First-principles data

DFT (PBEsol) run on B2 Li3 O6 Sc1 (P1̄, no. 2) finished: net moment per formula unit = 0.00 μB
r2SCAN+rVV10 run on Cs1 F4 Mn1 (P4/n, no. 85) (remark: the magnetic order is undecided) finished: net moment per formula unit = 4.00 μB
DFT (r2SCAN) run on Ga1 Tb3 Te2 (C2/m, no. 12) (remark: 4f moments left out) finished: net moment per formula unit = 0.00 μB
DFT (PBEsol) run on Ni3 Pd1 (Fm3̄m, no. 225) (remark: doubtful; another spin order may be lower) finished: net moment per formula unit = 2.15 μB
hybrid DFT (HSE06) run on Li1 Lu2 O6 Os1 (P2₁/c, no. 14) (remark: other calculations of this phase find no net moment) finished: net moment per formula unit = 3.0 μB
DFT (r2SCAN) run on L12 YPt3 (Pm-3m) finished: net moment per formula unit = 0.00 μB
DFT (PBE) run on EuRh5InAs2 (P4/mmm) finished: net moment per formula unit = 0.00 μB
DFT (r2SCAN) run on Co4 Gd1 Mn1 (F4̄3m, no. 216) (remark: not the ground state) finished: net moment per formula unit = 17.35 μB
DFT (r2SCAN) run on Ti8In2Sb (C2/m) finished: net moment per formula unit = 0.00 μB
DFT (r2SCAN) run on Lu2 Ni1 O4 (Fmmm, no. 69) finished: net moment per formula unit = 0.00 μB
DFT (r2SCAN) run on Fe5 Rh1 Ta6 (Immm, no. 71) finished: net moment per formula unit = 6.43 μB
DFT (PBE) run on Al6 Au1 La2 Mn1 (P4mm, no. 99) (remark: another spin order may be lower) finished: net moment per formula unit = 3.64 μB